DFT results

Q: What does r2SCAN meta-GGA give for Co2PtNi3Al6 (P2/m) (remark: another spin order may be lower)?
A: The net magnetisation is 2.15 μB per formula unit.

Task: estimate the r2SCAN+rVV10 result for SrMnSi (P4/nmm).
Answer: net magnetisation 0.00 μB per formula unit

Task: estimate the r2SCAN meta-GGA result for Ba₃YInSb₄ (P2₁/c).
Answer: net magnetisation 0.00 μB per formula unit

Q: What does r2SCAN meta-GGA give for Ru₃Pt (P-6m2)?
A: The net magnetisation is 0.00 μB per formula unit.

Q: What does HSE06 hybrid DFT give for SrBe₂P₂ (I4/mmm)?
A: The net magnetisation is 0.00 μB per formula unit.

Q: What does r2SCAN meta-GGA give for Zr₃Fe₂Ge₃ (Cmcm)?
A: The net magnetisation is 4.28 μB per formula unit.

Task: estimate the r2SCAN+rVV10 result for FeCoNi₃Pt₃ (C2/m) (remark: another spin order may be lower).
Answer: net magnetisation 9.25 μB per formula unit

Q: What does PBE+U give for ScAg₂FeF₇ (Imma)?
A: The net magnetisation is 0.00 μB per formula unit.